Calculated properties

MACE-MPA-0 (machine-learned potential) predicts that PbSeTeZn (space group P2/m) has a conventional cell volume (Z = 2) of 215.1 Å³.

r²SCAN+rVV10 predicts that Ag2GaISe2 (space group Cc) has a conventional cell volume of 665.0 Å³ and a number of formula units Z of 4.

MACE-MPA-0 (machine-learned potential) predicts that TaVSn (space group Imma) has a conventional cell volume (Z = 4) of 212.9 Å³.

r2SCAN meta-GGA gives CCaO3 (space group P321) a conventional cell volume of 184.9 Å³ and a number of atoms in the cell of 15.

DFT (PBEsol) predicts that AlN4Sc3 (space group R-3m) has a conventional cell volume (hexagonal axes) of 250.4 Å³ and a number of atoms in the cell of 24.

r2SCAN meta-GGA gives perovskite CoO3Pr (space group Pnma) a conventional cell volume (Z = 4) of 217.8 Å³ and a volume per atom of 10.89 Å³.

PET-OMat-S (machine-learned potential) gives Ag2HgZrTe4 (space group I-42m) a conventional cell volume of 556.4 Å³, a number of atoms in the cell of 16 and a volume per atom of 34.77 Å³.

r2SCAN meta-GGA gives HNiZr3 (space group Cmcm) a conventional cell volume of 324.2 Å³, a number of atoms in the cell of 20 and a volume per atom of 16.21 Å³.

r2SCAN meta-GGA gives CsO7SbZn4 (space group P6_3mc) a conventional cell volume (26 atoms) of 332.8 Å³ and a volume per atom of 12.80 Å³.

r2SCAN meta-GGA gives CaGeSe2 (space group R-3m) a conventional cell volume (hexagonal axes) of 294.8 Å³, a number of formula units Z of 3 and a volume per atom of 24.57 Å³.

SevenNet-0 (machine-learned potential) gives Ge2Ni2PtRu (space group P4mm) a conventional cell volume (Z = 1) of 81.25 Å³ and a volume per atom of 13.54 Å³.

PBEsol+D3(BJ) predicts that Ca6OSSi2 (space group C2/m) has a conventional cell volume (Z = 2) of 452.3 Å³ and a volume per atom of 22.62 Å³.

r²SCAN+U predicts that NiFeF4 (space group Cmmm) has a conventional cell volume (Z = 2) of 140.2 Å³.

HSEsol predicts that CdInAlTe4 (space group I-4) has a conventional cell volume (Z = 2) of 469.1 Å³.

DFT (PBE) gives B20 GaPt a conventional cell volume of 122.9 Å³, a number of atoms in the cell of 8 and a volume per atom of 15.36 Å³.

r2SCAN meta-GGA gives O6ScTa2 (space group P321) a conventional cell volume (27 atoms) of 311.3 Å³.

PET-OMat-S (machine-learned potential) gives LaZn4Si3 (space group P4/mmm) a conventional cell volume of 146.4 Å³ and a number of formula units Z of 1.

DFT-LDA predicts that BaBiHHg (space group P4/nmm) has a conventional cell volume of 188.3 Å³ and a number of atoms in the cell of 8.

r2SCAN meta-GGA predicts that Lu2IrGeTe (space group R3m) has a conventional cell volume (hexagonal axes) of 349.9 Å³ and a number of atoms in the cell of 15.

HSE06 hybrid DFT predicts that CsCuSe3Zn2 (space group P222_1) has a conventional cell volume of 365.0 Å³, a number of atoms in the cell of 14 and a volume per atom of 26.07 Å³.

r2SCAN meta-GGA gives NiRuScZn (space group Pmmm) a conventional cell volume (Z = 1) of 56.00 Å³ and a volume per atom of 14.00 Å³.

DFT (PBE) gives AuO2Tl (space group P6_3/mmc) a conventional cell volume (8 atoms) of 137.2 Å³.

r2SCAN meta-GGA gives MgPdZn (space group Cmcm) a conventional cell volume of 197.5 Å³ and a number of formula units Z of 4.

r²SCAN+rVV10 gives K2SnTe6U2 (space group C2/m) a conventional cell volume of 849.0 Å³ and a number of atoms in the cell of 22.